DFT results

Cs₆VF₁₂ (R3̄, no. 148)
functional: DFT-r2SCAN
E_hull: 58 meV atom⁻¹
cohesive energy: 3.80 eV/atom
DOS at the Fermi level: 0.42 per eV per atom
bare Sommerfeld coefficient: 18.8 mJ/(mol K²)
ρ: 3.33 g cm⁻³

Pd5In3 (Cmmm)
functional: DFT-r2SCAN
E_hull: 4 meV atom⁻¹
cohesive energy: 4.04 eV/atom
DOS at the Fermi level: 0.44 per eV per atom
bare Sommerfeld coefficient: 8.24 mJ/(mol K²)
ρ: 10.88 g cm⁻³

Ba₃SiP₃ (Cmce, no. 64)
functional: r²SCAN+rVV10
E_hull: 118 meV atom⁻¹
cohesive energy: 4.22 eV/atom
DOS at the Fermi level: 0.51 per eV per atom
bare Sommerfeld coefficient: 8.47 mJ/(mol K²)
ρ: 4.32 g cm⁻³

Pb-alloyed Cu₁₁Sb₃ (Pb site fraction 3/6 on the Sb sublattice)
functional: DFT-r2SCAN
relative volume of formation: -7.74 %
formation enthalpy: 0.135 eV/atom
ΔE vs. competing phases: 0.13 eV/atom